According to HSE06 + SOC, mobile holes (h⁺) in CaAsO3 [P-1] has a highest power factor normalised by the relaxation time at 300 K of 8.4 ×10¹⁰ W/(m K² s), a highest power factor normalised by the relaxation time at 600 K of 11 ×10¹⁰ W/(m K² s) and a highest power factor normalised by the relaxation time at 900 K of 11 ×10¹⁰ W/(m K² s). At the r²SCAN + SOC level, conduction-band electrons in Sb2SiTe4 [R-3m] (remark: The undoped crystal's own electrons and holes change the coefficient by 10 μV/K or more up to 10¹⁹ per cm³ at 300 K, up to 10²⁰ at 600 K and up to 10²⁰ at 900 K, and the second set's often at heavier doping and lower temperature too. Those values, of which some even have their sign reversed, hang on the gap, and on giving electrons and holes the same relaxation time. r2SCAN usually makes a gap too narrow. HSE06 gives these bands a gap of 0.13 eV) shows a highest power factor normalised by the relaxation time at 300 K of 32 ×10¹⁰ W/(m K² s). At the r²SCAN + SOC level, electrons in Pb2CdO2Cl2 [C2/m] shows a highest power factor normalised by the relaxation time at 300 K of 6.7 ×10¹⁰ W/(m K² s), a highest power factor normalised by the relaxation time at 600 K of 16 ×10¹⁰ W/(m K² s) and a highest power factor normalised by the relaxation time at 900 K of 25 ×10¹⁰ W/(m K² s). At the r²SCAN + SOC level, mobile holes (h⁺) in SbS2 [C2/m] shows a peak thermoelectric power factor per relaxation time at 300 K for a thermopower magnitude of 100 μV/K or more of 11 ×10¹⁰ W/(m K² s). According to r²SCAN + SOC, conduction-band electrons in Sr4SbAsO [I4mm] has a highest power factor normalised by the relaxation time at 300 K of 2.7 ×10¹⁰ W/(m K² s) and a highest power factor normalised by the relaxation time at 600 K of 7.2 ×10¹⁰ W/(m K² s). At the r²SCAN + SOC level, holes in CaC2-III [C2/m] shows a highest power factor normalised by the relaxation time at 300 K of 18 ×10¹⁰ W/(m K² s), a highest power factor normalised by the relaxation time at 600 K of 29 ×10¹⁰ W/(m K² s) and a highest power factor normalised by the relaxation time at 900 K of 33 ×10¹⁰ W/(m K² s). According to HSE06 + SOC, holes in BaCa2P2 [P-3m1] has a highest power factor normalised by the relaxation time at 300 K of 25 ×10¹⁰ W/(m K² s), a highest power factor normalised by the relaxation time at 600 K of 36 ×10¹⁰ W/(m K² s) and a highest power factor normalised by the relaxation time at 900 K of 38 ×10¹⁰ W/(m K² s). At the r²SCAN + SOC level, mobile holes (h⁺) in Li4Ca(BO3)2 [Pnnm] (remark: The holes are so heavy that they may hop rather than move in bands, which the calculation assumes) shows a highest power factor normalised by the relaxation time at 300 K of 12 ×10¹⁰ W/(m K² s), a highest power factor normalised by the relaxation time at 600 K of 14 ×10¹⁰ W/(m K² s) and a highest power factor normalised by the relaxation time at 900 K of 15 ×10¹⁰ W/(m K² s).